Simulation summary

r2SCAN with spin–orbit coupling run on γ-phosphorus(V) nitride (Imm2), p-type carriers finished: maximum power factor divided by relaxation time at room temperature = 22 ×10¹⁰ W/(m K² s), maximum power factor divided by relaxation time at 600 K = 49 ×10¹⁰ W/(m K² s), maximum power factor divided by relaxation time at 900 K = 75 ×10¹⁰ W/(m K² s)
r2SCAN with spin–orbit coupling run on half-Heusler NbRuSb (F-43m), electrons (remark: The undoped crystal's own electrons and holes change the coefficient by 10 μV/K or more up to 10¹⁸ per cm³ at 600 K and up to 10¹⁹ at 900 K, and the second set's often at heavier doping and lower temperature too. Those values hang on the gap, and on giving electrons and holes the same relaxation time. HSE06 gives these bands a gap of 1.00 eV) finished: maximum power factor divided by relaxation time at room temperature = 7.0 ×10¹⁰ W/(m K² s), maximum power factor divided by relaxation time at 600 K = 27 ×10¹⁰ W/(m K² s), maximum power factor divided by relaxation time at 900 K = 60 ×10¹⁰ W/(m K² s)